Calculated properties

With DFT-HSE06, we obtain for Ru$_{5}$Ni intermetallic [P4/mmm] a bulk elastic modulus of 326 GPa.